RaMoO4 in I41/a / r2SCAN / mean electron effective mass: 2.30 m_e
Au$_5$Ag in P-6m2 / vdW-DF / density of states within about 0.2 eV of the Fermi level: 0.283 states/eV per atom